First-principles data

DFT (PBEsol) predicts that Li3SbTe4 (Cmmm) has a unit cell volume (16 atoms) of 395.4 Å³. HSE06 hybrid DFT predicts that ZnCd3Hg2S6 (P1) has a unit-cell volume (12 atoms) of 295.5 Å³. WC gives Zn$_2$CdGe$_3$As$_6$ (C2) a cell volume (Z = 2) of 574.8 Å³. DFT-LDA predicts that SrNiZnGe$_2$ (F222) has a cell volume of 352.8 Å³, a number of atoms in the cell of 20 and a volume per atom of 17.64 Å³. r2SCAN meta-GGA gives Pb$_5$C$_2$Ge$_3$ (Cm) a unit cell volume of 521.4 Å³, a number of formula units Z of 2 and a volume per atom of 26.07 Å³. r2SCAN meta-GGA gives CrMn$_2$As$_4$ (C2/m) a cell volume of 253.7 Å³ and a number of formula units Z of 2. PBE+U predicts that Eu4Pd13Au9 (P-6m2) has a unit cell volume of 535.1 Å³ and a number of atoms in the cell of 26. PBE+D3(BJ) predicts that YI3 (C2/m) has a unit cell volume (Z = 4) of 666.8 Å³. rVV10 predicts that HfTiTa$_2$Se$_2$Te$_6$ (P1) has a cell volume V of 331.8 Å³, a number of formula units Z of 1 and a volume per atom of 27.65 Å³. MACE-MPA-0 (machine-learned potential) predicts that ordered Ge$_{0.25}$Si$_{0.75}$ (Pmn2$_1$) has a unit cell volume (8 atoms) of 168.6 Å³ and a volume per atom of 21.08 Å³. DFT-LDA gives TaSnS3Se (P3m1) a volume of the conventional unit cell (Z = 1) of 121.3 Å³ and a volume per atom of 20.21 Å³. r2SCAN meta-GGA predicts that Sc3HfZr2Ru3Ir3 (Imm2) has a unit-cell volume (Z = 2) of 405.7 Å³. MACE-MPA-0 (machine-learned potential) predicts that MnPd$_7$ (I4/mmm) has a unit-cell volume (16 atoms) of 247.4 Å³ and a volume per atom of 15.46 Å³. r²SCAN+SOC predicts that LaZnSn$_2$Si (I4mm) has a volume of the unit cell (10 atoms) of 240.4 Å³. PET-OMAD-S (machine-learned potential) predicts that Ru$_3$Cu$_4$Al$_3$ (Pm) has a unit cell volume (Z = 1) of 126.6 Å³. DFT (PBE) predicts that Ti$_2$Pd$_2$GeSi (Pmn2$_1$) has a volume of the unit cell (12 atoms) of 184.4 Å³. HSE06 hybrid DFT predicts that LaIn$_2$ (Fd$\bar{3}$m) has a cell volume of 655.4 Å³ and a number of atoms in the cell of 24. r2SCAN meta-GGA gives Al$_4$Si$_3$O$_{12}$ (C2/c) a conventional cell volume (76 atoms) of 701.5 Å³. HSE06 hybrid DFT gives VZn$_2$Ga (P4/mmm) a cell volume V (4 atoms) of 55.60 Å³ and a volume per atom of 13.90 Å³. PET-MAD-S 1.6 (machine-learned potential) predicts that Sn2GePb2 (R-3m) has a unit cell volume (hexagonal axes) of 1052 Å³, a number of formula units Z of 6 and a volume per atom of 35.08 Å³. DFT (PBEsol) gives PbHfO$_2$S (P4/mmm) a conventional cell volume of 86.05 Å³, a number of formula units Z of 1 and a volume per atom of 17.21 Å³. optB88-vdW gives ordered Ca$_{0.5}$Sr$_{0.5}$F$_2$ (R$\bar{3}$m) a unit cell volume (hexagonal axes) of 267.7 Å³ and a number of atoms in the cell of 18. DFT (PBE) gives AlTaO4 (I41md) a unit cell volume (Z = 4) of 254.4 Å³. r2SCAN meta-GGA gives Sr$_2$LaScO$_5$ (C2/m) a cell volume of 842.4 Å³ and a number of formula units Z of 6. DFT (PBEsol) predicts that BaAg2TiSe4 (I222) has a volume of the unit cell of 415.4 Å³, a number of formula units Z of 2 and a volume per atom of 25.96 Å³. r2SCAN meta-GGA predicts that Sr2HfZrO6 (P21/c) has a volume of the conventional unit cell of 275.4 Å³ and a number of formula units Z of 2. r²SCAN+U gives InCrO$_3$ (R$\bar{3}$) a cell volume V (hexagonal axes) of 336.3 Å³, a number of formula units Z of 6 and a volume per atom of 11.21 Å³. HSE06 hybrid DFT predicts that Cd$_2$SePo (I$\bar{4}$2d) has a unit cell volume of 534.6 Å³ and a number of atoms in the cell of 16. HSE06 hybrid DFT gives tetragonal LaVO$_4$ a cell volume V of 362.8 Å³ and a number of formula units Z of 4. rev-vdW-DF2 gives Na3Ag2AuF6 (C2/m) a conventional cell volume of 374.3 Å³, a number of atoms in the cell of 24 and a volume per atom of 15.60 Å³. DFT (PBEsol) predicts that Rh$_4$Ni (R$\bar{3}$m) has a unit cell volume (hexagonal axes) of 194.8 Å³, a number of atoms in the cell of 15 and a volume per atom of 12.99 Å³. mBEEF gives ScPdP (F-43m) a unit cell volume of 213.4 Å³, a number of formula units Z of 4 and a volume per atom of 17.79 Å³.